1. Heusler Pd2MnSb: r2SCAN, for the best-conducting or the mean polarisation (remark: above a zero of ε1 at 1.44 eV that is too damped to count) energy of the lowest plasmon for the best-conducting or the mean polarisation 12.52 eV
2. MgZr4N5 (space group R-3m): r2SCAN, for the best-conducting or the mean polarisation energy of the lowest plasmon for the best-conducting or the mean polarisation 2.45 eV
3. KAgAu (space group Pmma): r2SCAN+rVV10, for the best-conducting or the mean polarisation energy of the lowest plasmon for the best-conducting or the mean polarisation 5.36 eV
4. Fe13Ga3 (space group Amm2): r2SCAN, for the best-conducting or the mean polarisation (remark: above a zero of ε1 at 6.04 eV that is too damped to count) energy of the lowest plasmon for the best-conducting or the mean polarisation 16.35 eV
5. CuAsTe (space group Pnma): r2SCAN, for the best-conducting or the mean polarisation (remark: above a zero of ε1 at 0.53 eV that is too damped to count) energy of the lowest plasmon for the best-conducting or the mean polarisation 17.03 eV
6. HfSiS (space group P4/nmm): r2SCAN, for the best-conducting or the mean polarisation (remark: above a zero of ε1 at 1.19 eV that is too damped to count) energy of the lowest plasmon for the best-conducting or the mean polarisation 20.40 eV
7. AlB2-type titanium diboride (space group P6/mmm): r2SCAN, for the best-conducting or the mean polarisation (remark: above a zero of ε1 at 0.56 eV that is too damped to count) energy of the lowest plasmon for the best-conducting or the mean polarisation 23.12 eV
8. CaCu2Ga2 (space group P4/nmm): r2SCAN, for the best-conducting or the mean polarisation (remark: above a zero of ε1 at 3.74 eV that is too damped to count) energy of the lowest plasmon for the best-conducting or the mean polarisation 13.20 eV
9. Ga8Te (space group I4/mmm): r2SCAN, for the best-conducting or the mean polarisation energy of the lowest plasmon for the best-conducting or the mean polarisation 13.65 eV
10. Sc5SiSe4 (space group I4/m): r2SCAN, for the best-conducting or the mean polarisation (remark: above a zero of ε1 at 1.53 eV that is too damped to count) energy of the lowest plasmon for the best-conducting or the mean polarisation 17.91 eV